NiO4SmSr (I4mm)
functional: r2SCAN meta-GGA
density: 6.91 g/cm³
energy above competing phases: -12 meV/atom
states at Fermi level: 0.13 per eV per atom

GaPa2Sb3 (P-4m2)
functional: r²SCAN+rVV10
density: 9.64 g/cm³
energy above competing phases: 7 meV/atom
cohesive energy: 4.77 eV/atom
states at Fermi level: 0.53 per eV per atom

BSnTi2 (P6_3/mmc)
functional: r2SCAN meta-GGA
density: 5.85 g/cm³
energy above competing phases: 125 meV/atom
cohesive energy: 5.26 eV/atom
states at Fermi level: 0.34 per eV per atom

ScIrBi (I4mm)
functional: r²SCAN+rVV10
density: 11.23 g/cm³
energy above competing phases: 77 meV/atom
cohesive energy: 5.45 eV/atom
states at Fermi level: 0.31 per eV per atom

TaVCoB5 (R-3m)
functional: r2SCAN meta-GGA
density: 8.53 g/cm³
energy above competing phases: 77 meV/atom
cohesive energy: 6.62 eV/atom
states at Fermi level: 0.35 per eV per atom

Zr3Nb2AlSn3 (P63/mcm)
functional: r2SCAN meta-GGA
density: 7.68 g/cm³
energy above competing phases: -13 meV/atom
cohesive energy: 5.35 eV/atom
states at Fermi level: 0.30 per eV per atom

szomolnokite (FeSO4·H2O)
functional: r²SCAN+U
density: 3.07 g/cm³
energy above competing phases: -20 meV/atom
measured: density = 2.97 g/cm³ (szomolnokite, 298 K)

CaTaN2 (R-3m)
functional: DFT (PBE)
density: 8.50 g/cm³
energy above competing phases: 9 meV/atom
cohesive energy: 6.37 eV/atom
states at Fermi level: 0.32 per eV per atom

Bi4PdRh (P4/mmm)
functional: r2SCAN meta-GGA
density: 11.62 g/cm³
energy above competing phases: 75 meV/atom
cohesive energy: 3.25 eV/atom
states at Fermi level: 0.26 per eV per atom

Cl8NbSi (P-1)
functional: r²SCAN+rVV10
density: 2.55 g/cm³
energy above competing phases: 12 meV/atom
cohesive energy: 3.76 eV/atom

Hf6RuSb2 (P-62m)
functional: r2SCAN meta-GGA
density: 12.45 g/cm³
energy above competing phases: 13 meV/atom
cohesive energy: 6.05 eV/atom
states at Fermi level: 0.64 per eV per atom

Li5NbO5 (C2/m)
functional: r²SCAN+rVV10
density: 3.27 g/cm³
energy above competing phases: 13 meV/atom
cohesive energy: 5.13 eV/atom

TaWMo2 (Cmm2)
functional: DFT (PBEsol)
density: 14.52 g/cm³
mean distance to the nearest neighbour: 2.708 Å
lattice constant a: 3.165 Å
lattice constant b: 4.504 Å
lattice constant c: 8.933 Å
mean distance from the W site to its 14 nearest neighbours: 2.931 Å

FeSb2V (P-3m1)
functional: r2SCAN meta-GGA
density: 7.33 g/cm³
energy above competing phases: 101 meV/atom
cohesive energy: 3.64 eV/atom
states at Fermi level: 0.63 per eV per atom

ZnMnF5 (C2/c)
functional: r²SCAN+U+rVV10
density: 4.06 g/cm³
energy above competing phases: 83 meV/atom

BrClHf (P2_1/m)
functional: r²SCAN+rVV10
density: 6.96 g/cm³
energy above competing phases: 87 meV/atom
cohesive energy: 4.71 eV/atom

BaBi2 (Cmcm)
functional: r²SCAN+rVV10
density: 8.37 g/cm³
energy above competing phases: 31 meV/atom
cohesive energy: 3.23 eV/atom
states at Fermi level: 0.24 per eV per atom

TiCl3 (titanous chloride) (P-1)
functional: r²SCAN+rVV10
density: 2.50 g/cm³
energy above competing phases: 110 meV/atom
cohesive energy: 4.09 eV/atom
measured: TiCl3 (hexagonal): density = 2.64 g/cm³ (298 K); TiCl3 (phase not stated): cohesive energy = 3.93 eV per atom (heats of formation)

InNbS2 (P-6m2)
functional: r²SCAN+rVV10
density: 5.72 g/cm³
energy above competing phases: 31 meV/atom
cohesive energy: 4.92 eV/atom
states at Fermi level: 0.31 per eV per atom

CuGa3Y (I4mm)
functional: DFT (PBEsol)
density: 6.97 g/cm³
states at Fermi level: 0.24 per eV per atom

B4Ti3 (Immm)
functional: r2SCAN meta-GGA
density: 4.58 g/cm³
energy above competing phases: -3 meV/atom
cohesive energy: 6.54 eV/atom
states at Fermi level: 0.30 per eV per atom
measured: density = 4.558 g/cm³ (X-ray density)

AlB2-type hafnium diboride (P6/mmm)
functional: r²SCAN+rVV10
density: 11.27 g/cm³
energy above competing phases: -276 meV/atom
cohesive energy: 7.53 eV/atom
states at Fermi level: 0.09 per eV per atom
measured: density = 11.2 g/cm³ (AlB2 type, X-ray density), cohesive energy = 494 kcal/mol, or 7.14 eV per atom (derived from the formation enthalpy)

Mn7O12Zr (Immm)
functional: r2SCAN meta-GGA
density: 5.51 g/cm³
energy above competing phases: 148 meV/atom
cohesive energy: 5.30 eV/atom
states at Fermi level: 0.13 per eV per atom

FeO(SeO4) (P4/n)
functional: r²SCAN+U
density: 4.49 g/cm³
states at Fermi level: 0.24 per eV per atom

H4O7P2 (P1)
functional: r²SCAN+rVV10
density: 1.93 g/cm³
cohesive energy: 4.52 eV/atom

O6SSm2 (C2/c)
functional: r2SCAN meta-GGA
density: 6.33 g/cm³
energy above competing phases: -98 meV/atom
measured: density = 6.5 g/cm³ (directly measured, not X-ray density)

YAlO3 (yttrium monoaluminate) (R-3c)
functional: r2SCAN meta-GGA
density: 5.39 g/cm³
energy above competing phases: 26 meV/atom
cohesive energy: 6.86 eV/atom
measured: YAlO3 (perovskite, Pnma): density = 5.37 g/cm³ (single crystal)

Ni2P (dinickel phosphide) (Fm-3m)
functional: r2SCAN meta-GGA
density: 7.00 g/cm³
energy above competing phases: -33 meV/atom
cohesive energy: 4.75 eV/atom
states at Fermi level: 0.76 per eV per atom
measured: Ni2P (P-62m): density = 7.33 g/cm³ (300 K)

RhPt2Zn (P2/m)
functional: r2SCAN meta-GGA
density: 16.11 g/cm³
cohesive energy: 4.86 eV/atom
states at Fermi level: 0.911 per eV per atom

ZnSiAs2 (Pna21)
functional: r2SCAN meta-GGA
density: 4.70 g/cm³
energy above competing phases: 9 meV/atom
cohesive energy: 3.24 eV/atom
measured: ZnSiAs2 (chalcopyrite, I-42d): density = 4.7 g/cm³

ITe3Zr2 (P6_3mc)
functional: r²SCAN+rVV10
density: 6.15 g/cm³
cohesive energy: 4.53 eV/atom
states at Fermi level: 0.26 per eV per atom

F6FeNb (P-1)
functional: r2SCAN meta-GGA
density: 3.79 g/cm³
energy above competing phases: 25 meV/atom
cohesive energy: 4.97 eV/atom